Computed values

According to DFT-PBEsol, hexagonal Ti₄GePN₂ in P-6m2 has a lowest optical phonon at the zone centre (negative if imaginary) of 116.0 cm⁻¹, a resistivity from phonons at 300 K (in the basal plane) of 15.65 μΩ cm, a resistivity from phonons at 300 K (along c) of 43.08 μΩ cm, an electron-phonon coupling constant λ of 0.295 and an electrons' mean free path at 300 K of 8.050 nm.